Formula  Symmetry  Case  Method  Remark  Result
BeZn₂O₃  Imm2, #44  Be antisite on the Zn site, in the growth that favours it most  r²SCAN with HSE06 band edges  -  formation energy with Fermi level at valence band top (charge +2) 1.17 eV; formation energy with Fermi level at valence band top (charge 0) 0.35 eV
InSiSe₃  P3̄1m, #162  Se-site S, in the growth that favours it most  r²SCAN+rVV10 with HSE06 band edges  -  formation energy with Fermi level at valence band top (charge 0) 0.10 eV
Mo₂RuSe₄  P1̄, #2  H interstitial defect, in the growth that favours it most  r²SCAN with HSE06 band edges  -  formation energy with Fermi level at valence band top (charge +1) 1.06 eV; formation energy with Fermi level at valence band top (charge 0) 1.88 eV; formation energy with Fermi level at valence band top (charge -1) 3.08 eV
Cu₂P₇  C2/m, #12  vacancy on the P sublattice, site 8j at 0.02 0.25 0.58, in the growth that favours it most  r²SCAN with HSE06 band edges  further charges may be stable  formation energy with Fermi level at valence band top (charge 0) 1.35 eV; formation energy with Fermi level at valence band top (charge -1) 2.48 eV; formation energy with Fermi level at valence band top (charge -2) 4.14 eV; formation energy with Fermi level at valence band top (charge -3) 5.87 eV
2H-ScCuO₂  P6₃/mmc, #194  O-site N, in the growth that favours it most  r²SCAN with HSE06 band edges  further charges may be stable  formation energy with Fermi level at valence band top (charge 0) 4.22 eV; formation energy with Fermi level at valence band top (charge -1) 5.02 eV
Cs2TeI6  Fm-3m  Sb on Te's site, in equilibrium with the phases into which the crystal would decompose  r²SCAN+rVV10 with HSE06 band edges  -  formation energy with Fermi level at valence band top (charge -1) 1.31 eV
Mg3Si6P8  P4332  Si vacancy, in the growth that favours it most  r²SCAN with HSE06 band edges  further charges may be stable  formation energy with Fermi level at valence band top (charge -4) 12.05 eV
pseudowollastonite-type BaGeO₃  -  H interstitial defect, in the growth that favours it most  r²SCAN with HSE06 band edges  -  formation energy with Fermi level at valence band top (charge +1) -2.34 eV; formation energy with Fermi level at valence band top (charge -1) 5.61 eV
Cd3BeTe4  I-42m  interstitial Be, in the growth that favours it most  r²SCAN+rVV10 with HSE06 band edges  further charges may be stable  formation energy with Fermi level at valence band top (charge +2) 0.06 eV; formation energy with Fermi level at valence band top (charge +1) 1.70 eV; formation energy with Fermi level at valence band top (charge 0) 3.19 eV
BaAlBO₃F₂  P6̄2c, #190  vacancy on the F sublattice, in the growth that favours it most  r²SCAN with HSE06 band edges  further charges may be stable  formation energy with Fermi level at valence band top (charge +1) -4.18 eV; formation energy with Fermi level at valence band top (charge 0) 1.84 eV; formation energy with Fermi level at valence band top (charge -1) 8.28 eV
zincblende BP  -  P interstitial, in the growth that favours it most  r²SCAN with HSE06 band edges  -  formation energy with Fermi level at valence band top (charge +1) 7.20 eV; formation energy with Fermi level at valence band top (charge 0) 7.77 eV; formation energy with Fermi level at valence band top (charge -1) 9.02 eV
orthorhombic MgSiO₃ perovskite  -  O-site N, site 8d at 0.2 0.55 0.7, in the growth that favours it most  r²SCAN with HSE06 band edges  -  formation energy with Fermi level at valence band top (charge 0) 2.60 eV; formation energy with Fermi level at valence band top (charge -1) 5.46 eV
argyrodite Ag₈GeS₆  -  H interstitial defect, in the growth that favours it most  r²SCAN with HSE06 band edges  -  formation energy with Fermi level at valence band top (charge +1) 0.22 eV; formation energy with Fermi level at valence band top (charge 0) 1.74 eV; formation energy with Fermi level at valence band top (charge -1) 3.42 eV
LiTaO2  P63/mmc  Cl on O's site, in the growth that favours it most  r²SCAN with HSE06 band edges  -  formation energy with Fermi level at valence band top (charge +1) 2.62 eV; formation energy with Fermi level at valence band top (charge -1) 6.70 eV
Ca5Ga6O14  Cmc21  O vacancy, site 8b at 0.16 0.15 0.91, in the growth that favours it most  r²SCAN with HSE06 band edges  further charges may be stable  formation energy with Fermi level at valence band top (charge +2) -4.92 eV; formation energy with Fermi level at valence band top (charge +1) -1.49 eV; formation energy with Fermi level at valence band top (charge 0) 0.42 eV
Cu₂AgPS₄  I4̄2m, #121  S-site N, in the growth that favours it most  r²SCAN with HSE06 band edges  further charges may be stable  formation energy with Fermi level at valence band top (charge +1) 2.92 eV; formation energy with Fermi level at valence band top (charge -1) 2.86 eV